crystal, space group, case, method, remark, energy per atom referenced to the C2 atomic arrangement [meV atom⁻¹]
triclinic La4PdPt3Si4, "P1, #1", Cm order, r2SCAN-L, doubtful: it includes the strain energy of another functional's geometry, 0.381